First-principles data

[r²SCAN+rVV10] C₁₃H₂₂O₅ (P1̄, triclinic): mean Bader charge (C) = 0.35 e, mean Bader charge (H) = 0.06 e, mean Bader charge (O) = -1.17 e
[DFT-r2SCAN] BaMgSi₂ (Pnma, orthorhombic): mean Bader basin volume (Ba) = 27.3 Å³, mean Bader basin volume (Mg) = 7.9 Å³, mean Bader basin volume (Si) = 31.7 Å³
[DFT-r2SCAN] rubidium dihydrogen phosphite (P2₁/c, monoclinic), (010)-oriented surface, top layer H (out of H₂O), then Rb (out of RbO), half a layer of P₂O₂, O (out of RbO), 2 H, O, HO (out of H₂O) and O: outer atoms move out from slab middle (H) = 0.00 Å
[DFT-r2SCAN] Ca₂Mg₃Pt₂ (C2/m, monoclinic): bulk modulus = 59 GPa
[r²SCAN+rVV10] Rb₃SbS₃ (P2₁3, cubic): mean Bader basin volume (Rb) = 28.8 Å³, mean Bader basin volume (Sb) = 32.3 Å³, mean Bader basin volume (S) = 38.1 Å³
[DFT-r2SCAN] LiTiO₂ (I4₁/amd, tetragonal): magnetic moment = 0.00 μB per atom
[DFT-HSE06] Cu₂AsO₅ (Cmcm, orthorhombic): theoretical least direct gap = 1.12 eV
[DFT-r2SCAN] Hf₅Fe₄Ag (P4/mmm, tetragonal): field gradient Vzz (Ag) = -3.74 ×10²¹ V/m², field gradient's asymmetry (Ag) = 0.00
[TM] CoFePt₂ (I4̄m2, tetragonal) (remark: not the ground state): magnetic moment = 0.33 μB per atom
[DFT-HSE06] VPd₂ (Immm, orthorhombic), under uniaxial strain of -0.8% in the [001] direction: theoretical band gap = 0.00 eV
[r²SCAN+rVV10] Ba₂GeTe₂Se₂ (P2₁/m, monoclinic), (001)-oriented surface, top layer Ba, then Te, from the bulk band edges: surface ionization energy = 3.79 eV
[DFT-HSE06] Cs2LiNiI6 (P-3m1): theoretical band gap = 0.00 eV
[r²SCAN+rVV10 shifted to the HSE06 gap] Ca6Br5Cl7 (Amm2): onset of direct absorption at 1 per μm = 6.62 eV, theoretical onset above band gap = 0.38 eV, onset of direct absorption at 10 per μm = 6.95 eV, direct absorption at 589 nm = 0.00 per μm, efficiency of an ideal solar cell 0.5 μm thick by direct absorption = 0.0 %
[r²SCAN+rVV10] Pb(111) on SiO2(0001) (quartz structure): spacing = 3.53 Å
[r²SCAN+rVV10] KTh₂O₂ (I4/mmm, tetragonal) (remark: the magnetic order is undecided): largest atomic moment = 0.06 μB, magnetisation = 0.05 T, size of the spin polarisation at Fermi level = 15 %
[r²SCAN+rVV10] pyrite-type CdSe₂ (Pa3̄, cubic): elongation of the equilibrium shape = 1, flatness of the equilibrium shape = 1, share of the equilibrium shape on its main form of face = 72 %, mean surface energy of the equilibrium shape = 0.446 J/m², formation energy of a 5 nm particle = -0.375 eV per atom
[DFT-r2SCAN] Ba₂InRhO₆ (Fm3̄m, cubic): field gradient Vzz (Ba) = 0.00 ×10²¹ V/m², field gradient Vzz (In) = 0.00 ×10²¹ V/m², field gradient Vzz (Rh) = 0.00 ×10²¹ V/m², field gradient Vzz (O) = 11.4 ×10²¹ V/m², field gradient's asymmetry (O) = 0.00, quadrupole coupling size (O) = 7.05 MHz
[r²SCAN+rVV10] Pm3̄m MgPd (100) on a R3̄ Zn₂SiO₄ (112̄0) substrate: shortest distance across = 1.91 Å, interface dipole = -2.30 eV
[PET-OMat-S (machine-learned potential)] ScPt₂Ag (I4/mmm, tetragonal), copper dopant on a silver site (CuAg), sublattice concentration 1/8: substitution energy = -0.22 eV
[DFT-r2SCAN] Zr6O (Pnma): plasma frequency = 2.39 eV, rms Fermi velocity = 2.39 ×10⁵ m/s, resistivity times mean free path = 21.9 ×10⁻¹⁶ Ω m², lowest plasma frequency = 2.04 eV, highest plasma frequency = 2.93 eV, resistivity times mean free path along best axis = 14.7 ×10⁻¹⁶ Ω m²
[DFT-r2SCAN] ZnScAlO₄ (Imma, orthorhombic): gap slope with pressure = 27.2 meV/GPa, theoretical gap slope with log volume = -4.92 eV, theoretical least direct gap slope with log volume = -4.92 eV, hydrostatic bulk modulus = 181 GPa
[DFT-HSE06] BaLaAgSe₂S (Cmcm, orthorhombic), nitrogen dopant on a selenium site (NSe) (remark: further charges may be stable): transition level above valence band (0/-1) = 0.71 eV, transition level below conduction band (0/-1) = 1.60 eV
[rev-vdW-DF2] carbon ditelluride (P4₂/mnm, tetragonal): theoretical smallest direct gap = 1.366 eV
[DFT-r2SCAN] MgFe₆Al₆ (Immm, orthorhombic): states at the Fermi level per eV per atom of its element (Fe 3d) = 0.44, states at the Fermi level per eV per atom of its element (Al 3p) = 0.18
[DFT-PBEsol] SnGe₄Si (Imm2, orthorhombic), at a pressure of 3 GPa: lowest optical phonon at the zone centre (negative if imaginary) = 53.74 cm⁻¹
[Eliashberg theory (on r²SCAN's linear response, with PBEsol's spin-orbit correction)] HfTi₂C₃ (Immm, orthorhombic): Sommerfeld coefficient γ in r2SCAN, with any correction for spin-orbit coupling = 2.03 mJ/(mol K²), superconducting temperature by anisotropic Eliashberg theory in r2SCAN, with any correction for spin-orbit coupling = 0.0 K, electron-phonon coupling λ = 0.22, superconducting temperature by isotropic Eliashberg theory = 0.0 K, product of λ and the phonons' mean square energy in r2SCAN, with any correction for spin-orbit coupling = 591 meV², logarithmic mean energy of the phonons that couple in r2SCAN, with any correction for spin-orbit coupling = 43.1 meV
[DFT-r2SCAN] Y₂AlGe₂ (P4/mbm, tetragonal): elastic constant (C11) = 119 GPa, elastic constant (C12) = 51.3 GPa, elastic constant (C13) = 61.5 GPa, elastic constant (C33) = 157 GPa, elastic constant (C44) = 82.4 GPa, elastic constant (C66) = 37.3 GPa
[DFT-r2SCAN] Cu₂AuSiS₄ (I4̄2m, tetragonal): plasma frequency = 2.25 eV, rms Fermi velocity = 2.14 ×10⁵ m/s, resistivity times mean free path = 22.5 ×10⁻¹⁶ Ω m², lowest plasma frequency = 1.90 eV, highest plasma frequency = 2.41 eV, resistivity times mean free path along best axis = 19.4 ×10⁻¹⁶ Ω m²
[r²SCAN+rVV10] BaBiAlS₄ (P2₁/m, monoclinic): mean Bader charge (Ba) = 1.53 e, mean Bader charge (Bi) = 1.42 e, mean Bader charge (Al) = 2.35 e, mean Bader charge (S) = -1.33 e
[DFT-r2SCAN] Ca3RhGa3Ge2 (P-62m): field gradient Vzz (Ga) = -6.86 ×10²¹ V/m², field gradient's asymmetry (Ga) = 0.24, quadrupole coupling size (Ga) = 28.4 MHz, highest NQR line (Ga) = 14.3 MHz, field gradient Vzz (Ge) = -16.6 ×10²¹ V/m², field gradient's asymmetry (Ge) = 0.00
[DFT-r2SCAN] CsAgCaH4 (I4mm): formation energy = -0.03 eV per atom
[DFT-r2SCAN] HfPtGa (P-62m): width of hyperbolic range = 0.62 eV, mean interband ε2 from 800 to 2500 nm = 14